1. Hg$_{0.0625}$Zn$_{0.9375}$Se$_{0.1875}$Te$_{0.8125}$/In$_{0.375}$Al$_{0.625}$P$_{0.125}$Sb$_{0.875}$ heterojunction, coherently strained to (110)-oriented InAs: HSE06 with spin–orbit coupling hole barrier from Hg$_{0.0625}$Zn$_{0.9375}$Se$_{0.1875}$Te$_{0.8125}$ into In$_{0.375}$Al$_{0.625}$P$_{0.125}$Sb$_{0.875}$ -0.638 eV, calculated band gap of Hg$_{0.0625}$Zn$_{0.9375}$Se$_{0.1875}$Te$_{0.8125}$ 1.615 eV, calculated band gap of In$_{0.375}$Al$_{0.625}$P$_{0.125}$Sb$_{0.875}$ 1.103 eV
2. β-Al$_{1.25}$Ga$_{0.75}$O$_3$/β-Al$_{0.25}$Ga$_{1.75}$O$_3$ heterojunction, coherently strained to ($\bar{2}$01)-oriented β-Al$_{0.5}$Ga$_{1.5}$O$_3$: a dielectric-dependent hybrid with spin–orbit coupling (remark: this method failed a lab check: barrier for holes) hole barrier from β-Al$_{1.25}$Ga$_{0.75}$O$_3$ into β-Al$_{0.25}$Ga$_{1.75}$O$_3$ -0.272 eV
3. KTaO3/AgTa0.75Nb0.25O3 on AgTa0.75Nb0.25O3(001): a dielectric-dependent hybrid with spin–orbit coupling hole barrier from KTaO$_3$ into AgTa$_{0.75}$Nb$_{0.25}$O$_3$ -0.752 eV, calculated band gap of KTaO$_3$ 3.831 eV, calculated band gap of AgTa$_{0.75}$Nb$_{0.25}$O$_3$ 2.903 eV
4. ZnSe$_{0.6875}$Te$_{0.3125}$/In$_{0.75}$Ga$_{0.25}$P heterojunction, coherently strained to (110)-oriented Hg$_{0.5}$Mg$_{0.5}$S: HSE06 with spin–orbit coupling hole barrier from ZnSe$_{0.6875}$Te$_{0.3125}$ into In$_{0.75}$Ga$_{0.25}$P -0.0267 eV, calculated band gap of ZnSe$_{0.6875}$Te$_{0.3125}$ 1.87 eV, calculated band gap of In$_{0.75}$Ga$_{0.25}$P 1.55 eV
5. BaTiO$_3$/YSc$_{0.5}$In$_{0.5}$O$_3$ heterojunction, coherently strained to (001)-oriented Ba$_{0.5}$Sr$_{0.5}$TiO$_3$: a dielectric-dependent hybrid with spin–orbit coupling hole barrier from BaTiO$_3$ into YSc$_{0.5}$In$_{0.5}$O$_3$ 0.498 eV, calculated band gap of BaTiO$_3$ 3.20 eV, calculated band gap of YSc$_{0.5}$In$_{0.5}$O$_3$ 6.50 eV
6. InP/Zn$_{0.1875}$Cd$_{0.8125}$Se heterojunction, coherently strained to (110)-oriented InP: HSE06 with spin–orbit coupling hole barrier from InP into Zn$_{0.1875}$Cd$_{0.8125}$Se 0.290 eV, calculated band gap of InP 1.384 eV, calculated band gap of Zn$_{0.1875}$Cd$_{0.8125}$Se 1.460 eV
7. Al$_{0.125}$Ga$_{0.875}$N/Al$_{0.25}$Ga$_{0.75}$N heterojunction, coherently strained to (0001)-oriented GaN: HSE06 with spin–orbit coupling (remark: this method failed a lab check: barrier for holes) hole barrier from Al$_{0.125}$Ga$_{0.875}$N into Al$_{0.25}$Ga$_{0.75}$N 0.076 eV
8. In$_{0.5}$Ga$_{0.5}$P$_{0.125}$Sb$_{0.875}$/CdS$_{0.6875}$Se$_{0.3125}$ heterojunction, coherently strained to (110)-oriented InAs: HSE06 with spin–orbit coupling hole barrier from In$_{0.5}$Ga$_{0.5}$P$_{0.125}$Sb$_{0.875}$ into CdS$_{0.6875}$Se$_{0.3125}$ 1.787 eV, calculated band gap of CdS$_{0.6875}$Se$_{0.3125}$ 1.617 eV
9. GaP/ZnS heterojunction, coherently strained to (110)-oriented GaP: HSE06 with spin–orbit coupling hole barrier from GaP into ZnS 1.06 eV, calculated band gap of GaP 2.22 eV, calculated band gap of ZnS 3.25 eV; vs measured: the interface of ZnS with GaP: valence band offset = 0.83 eV (GaP's edge is the higher)
10. AgNbO3/SrTiO3 on SrTiO3(001): a dielectric-dependent hybrid with spin–orbit coupling hole barrier from AgNbO$_3$ into SrTiO$_3$ 0.602 eV, calculated band gap of AgNbO$_3$ 2.178 eV, calculated band gap of SrTiO$_3$ 3.447 eV
11. BaTiO$_3$/LaGaO$_3$ heterojunction, coherently strained to (001)-oriented BaTiO$_3$: a dielectric-dependent hybrid with spin–orbit coupling hole barrier from BaTiO$_3$ into LaGaO$_3$ 0.335 eV, calculated band gap of BaTiO$_3$ 3.19 eV, calculated band gap of LaGaO$_3$ 5.45 eV
12. La$_{0.5}$Bi$_{0.5}$GaO$_3$/La$_{0.5}$Y$_{0.5}$GaO$_3$ heterojunction, coherently strained to (001)-oriented La$_{0.5}$Y$_{0.5}$GaO$_3$: a dielectric-dependent hybrid with spin–orbit coupling hole barrier from La$_{0.5}$Bi$_{0.5}$GaO$_3$ into La$_{0.5}$Y$_{0.5}$GaO$_3$ 0.955 eV, calculated band gap of La$_{0.5}$Bi$_{0.5}$GaO$_3$ 3.99 eV, calculated band gap of La$_{0.5}$Y$_{0.5}$GaO$_3$ 6.12 eV
13. In$_{0.125}$Ga$_{0.875}$N/In$_{0.25}$Ga$_{0.75}$N heterojunction, coherently strained to (0001)-oriented In$_{0.3125}$Al$_{0.6875}$N: HSE06 with spin–orbit coupling (remark: this method failed a lab check: barrier for holes) hole barrier from In$_{0.125}$Ga$_{0.875}$N into In$_{0.25}$Ga$_{0.75}$N -0.108 eV
14. In$_{0.1875}$Al$_{0.5625}$Ga$_{0.25}$N/GaN heterojunction, coherently strained to (0001)-oriented GaN: HSE06 with spin–orbit coupling (remark: this method failed a lab check: barrier for holes) hole barrier from In$_{0.1875}$Al$_{0.5625}$Ga$_{0.25}$N into GaN -0.185 eV
15. Al$_{0.3125}$Ga$_{0.6875}$N/Al$_{0.8125}$Ga$_{0.1875}$N heterojunction, coherently strained to (0001)-oriented Al$_{0.8125}$Ga$_{0.1875}$N: HSE06 with spin–orbit coupling (remark: this method failed a lab check: barrier for holes) hole barrier from Al$_{0.3125}$Ga$_{0.6875}$N into Al$_{0.8125}$Ga$_{0.1875}$N 0.454 eV
16. In0.5625Al0.4375P/In0.3125Ga0.6875As0.8125P0.1875 on InP(001): HSE06 with spin–orbit coupling hole barrier from In$_{0.5625}$Al$_{0.4375}$P into In$_{0.3125}$Ga$_{0.6875}$As$_{0.8125}$P$_{0.1875}$ -0.549 eV, calculated band gap of In$_{0.5625}$Al$_{0.4375}$P 1.839 eV, calculated band gap of In$_{0.3125}$Ga$_{0.6875}$As$_{0.8125}$P$_{0.1875}$ 0.717 eV
17. β-Al0.5In0.5GaO3/β-AlIn0.5Ga0.5O3 on β-AlIn0.5Ga0.5O3(010): a dielectric-dependent hybrid with spin–orbit coupling (remark: this method failed a lab check: barrier for holes) hole barrier from β-Al$_{0.5}$In$_{0.5}$GaO$_3$ into β-AlIn$_{0.5}$Ga$_{0.5}$O$_3$ 0.279 eV
18. PbHfO$_3$/KNbO$_3$ heterojunction, coherently strained to (001)-oriented KNbO$_3$: a dielectric-dependent hybrid with spin–orbit coupling hole barrier from PbHfO$_3$ into KNbO$_3$ 0.704 eV, calculated band gap of PbHfO$_3$ 3.058 eV, calculated band gap of KNbO$_3$ 2.889 eV
19. Ca0.5Pb0.5HfO3/SrZr0.75Hf0.25O3 on KTa0.25Nb0.75O3(001): a dielectric-dependent hybrid with spin–orbit coupling hole barrier from Ca$_{0.5}$Pb$_{0.5}$HfO$_3$ into SrZr$_{0.75}$Hf$_{0.25}$O$_3$ 1.54 eV, calculated band gap of Ca$_{0.5}$Pb$_{0.5}$HfO$_3$ 4.34 eV, calculated band gap of SrZr$_{0.75}$Hf$_{0.25}$O$_3$ 5.98 eV
20. Ba$_{0.5}$Sr$_{0.5}$TiO$_3$/Ba$_{0.5}$Ca$_{0.5}$TiO$_3$ heterojunction, coherently strained to (001)-oriented Ba$_{0.5}$Ca$_{0.5}$TiO$_3$: a dielectric-dependent hybrid with spin–orbit coupling hole barrier from Ba$_{0.5}$Sr$_{0.5}$TiO$_3$ into Ba$_{0.5}$Ca$_{0.5}$TiO$_3$ 0.0697 eV, calculated band gap of Ba$_{0.5}$Sr$_{0.5}$TiO$_3$ 3.30 eV, calculated band gap of Ba$_{0.5}$Ca$_{0.5}$TiO$_3$ 3.39 eV
21. SrTiO3/SrHf0.5Ti0.5O3 on SrTiO3(001): a dielectric-dependent hybrid with spin–orbit coupling hole barrier from SrTiO$_3$ into SrHf$_{0.5}$Ti$_{0.5}$O$_3$ 0.492 eV, calculated band gap of SrTiO$_3$ 3.447 eV, calculated band gap of SrHf$_{0.5}$Ti$_{0.5}$O$_3$ 4.808 eV
22. SrZrO$_3$/PbHfO$_3$ heterojunction, coherently strained to (001)-oriented SrZrO$_3$: a dielectric-dependent hybrid with spin–orbit coupling hole barrier from SrZrO$_3$ into PbHfO$_3$ -1.29 eV, calculated band gap of SrZrO$_3$ 5.93 eV, calculated band gap of PbHfO$_3$ 3.50 eV
23. Al$_{0.125}$Ga$_{0.875}$As$_{0.75}$Sb$_{0.25}$/Ge heterojunction, coherently strained to (110)-oriented Ge: HSE06 with spin–orbit coupling hole barrier from Al$_{0.125}$Ga$_{0.875}$As$_{0.75}$Sb$_{0.25}$ into Ge -0.236 eV, calculated band gap of Al$_{0.125}$Ga$_{0.875}$As$_{0.75}$Sb$_{0.25}$ 1.107 eV, calculated band gap of Ge 0.716 eV
24. Hg$_{0.4375}$Mg$_{0.5625}$Se/AlAs$_{0.25}$Sb$_{0.75}$ heterojunction, coherently strained to (110)-oriented Hg$_{0.4375}$Mg$_{0.5625}$Se: HSE06 with spin–orbit coupling hole barrier from Hg$_{0.4375}$Mg$_{0.5625}$Se into AlAs$_{0.25}$Sb$_{0.75}$ -1.184 eV, calculated band gap of Hg$_{0.4375}$Mg$_{0.5625}$Se 1.576 eV, calculated band gap of AlAs$_{0.25}$Sb$_{0.75}$ 1.468 eV
25. PbZr$_{0.5}$Sn$_{0.5}$O$_3$/Ba$_{0.5}$Pb$_{0.5}$SnO$_3$ heterojunction, coherently strained to (001)-oriented Ba$_{0.5}$Pb$_{0.5}$SnO$_3$: a dielectric-dependent hybrid with spin–orbit coupling hole barrier from PbZr$_{0.5}$Sn$_{0.5}$O$_3$ into Ba$_{0.5}$Pb$_{0.5}$SnO$_3$ 0.672 eV, calculated band gap of PbZr$_{0.5}$Sn$_{0.5}$O$_3$ 3.58 eV, calculated band gap of Ba$_{0.5}$Pb$_{0.5}$SnO$_3$ 3.03 eV
26. Ge/GaAs$_{0.375}$P$_{0.4375}$Sb$_{0.1875}$ heterojunction, coherently strained to (110)-oriented Ge: HSE06 with spin–orbit coupling hole barrier from Ge into GaAs$_{0.375}$P$_{0.4375}$Sb$_{0.1875}$ 0.515 eV, calculated band gap of Ge 0.716 eV, calculated band gap of GaAs$_{0.375}$P$_{0.4375}$Sb$_{0.1875}$ 1.474 eV
27. Al0.1875Ga0.8125N/Al0.5625Ga0.4375N on GaN(0001): HSE06 with spin–orbit coupling (remark: this method failed a lab check: barrier for holes) hole barrier from Al$_{0.1875}$Ga$_{0.8125}$N into Al$_{0.5625}$Ga$_{0.4375}$N 0.197 eV
28. PbZr0.5Ge0.5O3/PbHf0.25Ti0.75O3 on SrTiO3(001): a dielectric-dependent hybrid with spin–orbit coupling hole barrier from PbZr$_{0.5}$Ge$_{0.5}$O$_3$ into PbHf$_{0.25}$Ti$_{0.75}$O$_3$ -0.209 eV, calculated band gap of PbZr$_{0.5}$Ge$_{0.5}$O$_3$ 3.168 eV, calculated band gap of PbHf$_{0.25}$Ti$_{0.75}$O$_3$ 2.447 eV
29. SrSnO$_3$/SrZrO$_3$ heterojunction, coherently strained to (001)-oriented SrZrO$_3$: a dielectric-dependent hybrid with spin–orbit coupling hole barrier from SrSnO$_3$ into SrZrO$_3$ -0.0692 eV, calculated band gap of SrSnO$_3$ 4.02 eV, calculated band gap of SrZrO$_3$ 5.93 eV
30. In0.625Al0.375As0.0625P0.9375/Zn0.875Mg0.125S0.0625Se0.9375 on In0.1875Al0.8125As(110): HSE06 with spin–orbit coupling hole barrier from In$_{0.625}$Al$_{0.375}$As$_{0.0625}$P$_{0.9375}$ into Zn$_{0.875}$Mg$_{0.125}$S$_{0.0625}$Se$_{0.9375}$ 0.449 eV, calculated band gap of In$_{0.625}$Al$_{0.375}$As$_{0.0625}$P$_{0.9375}$ 2.170 eV, calculated band gap of Zn$_{0.875}$Mg$_{0.125}$S$_{0.0625}$Se$_{0.9375}$ 2.312 eV
31. PbSnO$_3$/LaScO$_3$ heterojunction, coherently strained to (001)-oriented KNbO$_3$: a dielectric-dependent hybrid with spin–orbit coupling hole barrier from PbSnO$_3$ into LaScO$_3$ 0.380 eV, calculated band gap of PbSnO$_3$ 3.180 eV, calculated band gap of LaScO$_3$ 6.197 eV
32. Ge/GaAs$_{0.75}$Sb$_{0.25}$ heterojunction, coherently strained to (110)-oriented GaAs: HSE06 with spin–orbit coupling hole barrier from Ge into GaAs$_{0.75}$Sb$_{0.25}$ 0.195 eV, calculated band gap of Ge 0.711 eV, calculated band gap of GaAs$_{0.75}$Sb$_{0.25}$ 0.959 eV